| Crystal | Symmetry | Theory | Remark | K/μ | Longitudinal elastic wave velocity (v_l) [km/s] | Transverse elastic wave velocity v_t [km/s] | Mean sound velocity v_m [km/s] | Θ_D [K] | κ_L,min [W/mK] |
|---|---|---|---|---|---|---|---|---|---|
| cubic Co2TiIn | #225 | r²SCAN | metallic, and in good metals electrons carry most of the heat | 1.65 | 5.70 | 3.30 | 3.66 | 452 | 1.2 |
| Ba3CaZn2 | P4/mmm | r²SCAN | metallic, and in good metals electrons carry most of the heat | 1.47 | 2.85 | 1.70 | 1.88 | 163 | 0.30 |
| rhombohedral Ba6IrPdAg2 | #146 | r²SCAN | metallic, and in good metals electrons carry most of the heat | 2.88 | 2.44 | 1.19 | 1.34 | 114 | 0.22 |
| monoclinic Y4SnAsSe2 | #10 | r²SCAN+rVV10 | metallic, and in good metals electrons carry most of the heat | 1.55 | 4.89 | 2.88 | 3.19 | 322 | 0.68 |
| triclinic C22H24N4NiO8 | #2 | r²SCAN+rVV10 | - | 2.58 | 4.53 | 2.29 | 2.57 | 365 | 1.2 |
| hexagonal dimanganese phosphide | - | r²SCAN | metallic, and in good metals electrons carry most of the heat | 1.28 | 6.04 | 3.73 | 4.12 | 529 | 1.4 |
| tetragonal samarium chromate(V) | #98 | r²SCAN+U | - | 2.94 | 6.02 | 2.91 | 3.27 | 405 | 1.1 |
| La4Ag2InAl | R-3m | r²SCAN | metallic, and in good metals electrons carry most of the heat | 3.05 | 3.32 | 1.59 | 1.79 | 173 | 0.38 |
| monoclinic La6CP2S3 | #12 | r²SCAN+rVV10 | metallic, and in good metals electrons carry most of the heat | 1.73 | 5.23 | 2.99 | 3.32 | 336 | 0.72 |
| PdTi5S10 | P-1 | r²SCAN | metallic, and in good metals electrons carry most of the heat | 1.74 | 5.22 | 2.98 | 3.31 | 371 | 0.88 |
| La3Si | Cmcm | r²SCAN | metallic, and in good metals electrons carry most of the heat | 1.82 | 3.24 | 1.83 | 2.03 | 189 | 0.37 |
| orthorhombic Sr2Pt2Ge | #43 | r²SCAN | metallic, and in good metals electrons carry most of the heat | 2.36 | 3.49 | 1.82 | 2.04 | 211 | 0.48 |
| rhombohedral ZnRhF6 | #148 | r²SCAN | - | 1.49 | 3.91 | 2.32 | 2.57 | 333 | 0.90 |
| tetragonal CaScInGa | #99 | r²SCAN | metallic, and in good metals electrons carry most of the heat | 1.85 | 4.41 | 2.47 | 2.75 | 288 | 0.64 |
| cubic FePtAl2 | #225 | r²SCAN | metallic, and in good metals electrons carry most of the heat | 1.78 | 5.33 | 3.02 | 3.36 | 423 | 1.1 |
| ZrMo2O8 | P-3m1 | r²SCAN | - | 2.38 | 3.51 | 1.82 | 2.04 | 237 | 0.61 |